Cs2HgI4 (space group No. 11) by r2SCAN+rVV10 → hull distance 0.0 meV/atom, E_coh per atom 2.36 eV/atom, mass density 4.90 g/cm³, spin-orbit-corrected formation energy per atom -1.193 eV/atom
Ti4Mn2Zn3C3 (space group No. 15) by r2SCAN → ρλ along the worst axis 63.8 ×10⁻¹⁶ Ω m², transport spin polarization -24 %
HfCuGeAs (space group P4/nmm) by r2SCAN → ε1 at 633 nm 8.3, imaginary permittivity ε″ at 633 nm 17
W2NiPt3 (space group Pmm2), neutral Ni vacancy, Ni-rich by r2SCAN → formation energy 1.81 eV
Sr2PtTiO6 (space group No. 14), at 300 K by r2SCAN → third-order force as a percentage of the second-order force for classical thermal displacements 15, percentage of the inverse lifetime of heat-carrying phonons due to four-phonon collisions 12, percentage of lattice thermal conductivity from wave-like tunnelling 16
Sr2PtZnN (space group No. 11) by r2SCAN → ρλ along the worst axis 71.4 ×10⁻¹⁶ Ω m²
cristobalite-type BAsO4 by r2SCAN (remark: signs depend on the cell's orientation) → electronic part of the linear electro-optic coefficient r13 -0.82 pm/V, electronic part of the linear electro-optic coefficient r63 -1.21 pm/V, electronic part of the linear electro-optic coefficient r51 -0.80 pm/V, electronic part of the linear electro-optic coefficient r41 -1.19 pm/V
KAg2CrCl6 (space group R3) by HSE06 → largest sphere-integrated Cr moment magnitude 2.78 μ_B
Na2ScO6I (space group No. 148) by r2SCAN → frequency of the lowest Γ-point optical mode (negative values denote imaginary frequencies) 72.83 cm-1
Ca2AuZn3 (space group Fmmm) by r2SCAN → reflectance dip wavelength 590 nm, reflectance at the dip 63 %
tetragonal lithium hydroxide (001) on top of tetragonal bismuth oxyfluoride (001) by r2SCAN+rVV10 with HSE06 band edges → hole barrier from LiOH into BiOF 0.837 eV, electron barrier from BiOF into LiOH 2.82 eV
NbOI2 (space group No. 5) by HSE06 → clamped-ion dielectric permittivity ε(∞) 6.39, refractive index (RI) 2.53, birefringence 0.598, reflectance in the transparent region below the gap 0.187, αe 16.6 Å³ per formula unit